Computed values

With r2SCAN, we obtain for hexagonal Ca₅V₃O₁₃ (space group P6₃/m) a one-dimensional r.m.s. amplitude of vibration of calcium atoms at 0 K of 0.051 Å, a one-dimensional r.m.s. amplitude of vibration of vanadium atoms at 0 K of 0.040 Å and a one-dimensional r.m.s. amplitude of vibration of oxygen atoms at 0 K of 0.066 Å.
With r2SCAN, we obtain for hexagonal NaNbSe₂ (space group P6₃/mmc) a one-dimensional r.m.s. amplitude of vibration of sodium atoms at 0 K of 0.067 Å, a one-dimensional r.m.s. amplitude of vibration of niobium atoms at 0 K of 0.034 Å and a one-dimensional r.m.s. amplitude of vibration of selenium atoms at 0 K of 0.038 Å.
With r2SCAN+rVV10, we obtain for tetragonal Cu₂BeSnTe₄ (space group I-4) a one-dimensional r.m.s. amplitude of vibration of copper atoms at 0 K of 0.051 Å, a one-dimensional r.m.s. amplitude of vibration of beryllium atoms at 0 K of 0.072 Å, a one-dimensional r.m.s. amplitude of vibration of tin atoms at 0 K of 0.039 Å and a one-dimensional r.m.s. amplitude of vibration of tellurium atoms at 0 K of 0.039 Å.
With r2SCAN, we obtain for monoclinic CaTa₂O₃(PO₄)₂ (space group C2/c) a one-dimensional r.m.s. amplitude of vibration of calcium atoms at 0 K of 0.049 Å, a one-dimensional r.m.s. amplitude of vibration of tantalum atoms at 0 K of 0.027 Å, a one-dimensional r.m.s. amplitude of vibration of phosphorus atoms at 0 K of 0.038 Å and a one-dimensional r.m.s. amplitude of vibration of oxygen atoms at 0 K of 0.059 Å.